DFT results

| Formula | Space group | System | Functional | Remark | Result |
|---|---|---|---|---|---|
| monoclinic Ti4NiS8 | #12 | double counting: fixed, kelvin: 600 | PBEsol+DMFT at 600 K with a fixed double counting | - | DMFT magnetic-ion character of the band-edge states (lesser of the two edge values, 0 if there is no gap or a broad band defines it) 0.0 % |
| tetragonal NiFeKAs2 | #129 | double counting: fixed, kelvin: 600 | PBEsol+DMFT at 600 K with a fixed double counting | - | DMFT magnetic-ion character of the band-edge states (lesser of the two edge values, 0 if there is no gap or a broad band defines it) 0.0 % |
| YCo3 | R-3m | double counting: fixed, kelvin: 600 | PBEsol+DMFT at 600 K with a fixed double counting | - | DMFT magnetic-ion character of the band-edge states (lesser of the two edge values, 0 if there is no gap or a broad band defines it) 0.0 % |
| LiMnCrO3 | C2 | double counting: following, kelvin: 600 | PBEsol+DMFT at 600 K | - | DMFT magnetic-ion character of the band-edge states (lesser of the two edge values, 0 if there is no gap or a broad band defines it) 62 %; site-averaged persistent magnetic moment μ_Mn in DMFT 4.8 μ_B |
| trigonal TiCr2La2BaO9 | #164 | double counting: following, kelvin: 600 | PBEsol+DMFT at 600 K | - | DMFT magnetic-ion character of the band-edge states (lesser of the two edge values, 0 if there is no gap or a broad band defines it) 33 % |
| rhombohedral VMgO3 | #161 | double counting: following, kelvin: 600 | PBEsol+DMFT at 600 K | - | DMFT magnetic-ion character of the band-edge states (lesser of the two edge values, 0 if there is no gap or a broad band defines it) 0.0 % |
| orthorhombic Mn3MgTe4 | #43 | double counting: following, kelvin: 600 | PBEsol+DMFT at 600 K | - | DMFT magnetic-ion character of the band-edge states (lesser of the two edge values, 0 if there is no gap or a broad band defines it) 0.0 % |
| CoSbTe | Pmn21 | double counting: fixed, kelvin: 600 | PBEsol+DMFT at 600 K with a fixed double counting | - | DMFT magnetic-ion character of the band-edge states (lesser of the two edge values, 0 if there is no gap or a broad band defines it) 0.0 % |
| cubic perovskite barium ruthenate | - | double counting: following, kelvin: 600 | PBEsol+DMFT at 600 K | - | DMFT magnetic-ion character of the band-edge states (lesser of the two edge values, 0 if there is no gap or a broad band defines it) 0.0 % |
| monoclinic CoMnSmSiC | #12 | double counting: fixed, kelvin: 600 | PBEsol+DMFT at 600 K with a fixed double counting | 4f levels left out | DMFT magnetic-ion character of the band-edge states (lesser of the two edge values, 0 if there is no gap or a broad band defines it) 0.0 % |
| YNi3 | R-3m | double counting: fixed, kelvin: 600 | PBEsol+DMFT at 600 K with a fixed double counting | - | DMFT magnetic-ion character of the band-edge states (lesser of the two edge values, 0 if there is no gap or a broad band defines it) 0.0 % |
| Fe6AuGa | R-3m | double counting: fixed, kelvin: 600 | PBEsol+DMFT at 600 K with a fixed double counting | - | DMFT magnetic-ion character of the band-edge states (lesser of the two edge values, 0 if there is no gap or a broad band defines it) 0.0 %; site-averaged persistent magnetic moment μ_Fe in DMFT 2.1 μ_B |
| cubic CrK3F6 | #225 | double counting: following, kelvin: 600 | PBEsol+DMFT at 600 K | - | DMFT magnetic-ion character of the band-edge states (lesser of the two edge values, 0 if there is no gap or a broad band defines it) 88 %; site-averaged persistent magnetic moment μ_Cr in DMFT 2.9 μ_B |